Simulation summary

Q: What does PBEsol give for Hf2ZrN4 in C2/m, monoclinic (remark: doubtful)?
A: The mean high-frequency relative permittivity is 10.45 and the directionally averaged long-wavelength refractive index is 3.232.

Q: What does BLYP give for RbCsMgBr4 in I4mm, tetragonal?
A: The mean high-frequency relative permittivity is 2.886, the directionally averaged long-wavelength refractive index is 1.699 and the birefringence Δn (n_e − n_o) is -0.019.